Compound, Symmetry, Theory, Result
Ga₂ZnRuSr, P4/mmm, r²SCAN, quadrupole coupling size (Ru) 9.93 MHz; highest NQR line (Ru) 2.98 MHz; field gradient Vzz (Zn) -14.0 ×10²¹ V/m²; field gradient's asymmetry (Zn) 0.00; quadrupole coupling size (Zn) 41.3 MHz; highest NQR line (Zn) 12.4 MHz
ZrMnBa₂Te₅, Cmc2₁, r2SCAN+rVV10, quadrupole coupling size (Zr) 28.9 MHz; highest NQR line (Zr) 8.64 MHz
AuLaGe, P6₃mc, r²SCAN, quadrupole coupling size (Ge) 23.1 MHz; highest NQR line (Ge) 3.85 MHz
Sn₂AuCuSr, I4̄m2, r²SCAN, quadrupole coupling size (Cu) 4.82 MHz; highest NQR line (Cu) 2.41 MHz; field gradient Vzz (Sn) 9.26 ×10²¹ V/m²; field gradient's asymmetry (Sn) 0.42
Ti₂CsBr₇, P2₁/m, r2SCAN+U+rVV10, quadrupole coupling size (Ti) 37.7 MHz; highest NQR line (Ti) 8.08 MHz
Zn₂PdCa, Cmcm, r²SCAN, quadrupole coupling size (Pd) 93.4 MHz; highest NQR line (Pd) 28.0 MHz; field gradient Vzz (Zn) -1.62 ×10²¹ V/m²; field gradient's asymmetry (Zn) 0.97; quadrupole coupling size (Zn) 4.79 MHz; highest NQR line (Zn) 1.27 MHz
RbIO₃, R3m, r²SCAN, quadrupole coupling size (I) 882 MHz; highest NQR line (I) 265 MHz; field gradient Vzz (O) 14.1 ×10²¹ V/m²; field gradient's asymmetry (O) 0.07; quadrupole coupling size (O) 8.72 MHz; highest NQR line (O) 2.61 MHz
CuTh₂, I4/mcm, r²SCAN, quadrupole coupling size (Cu) 2.09 MHz; highest NQR line (Cu) 1.05 MHz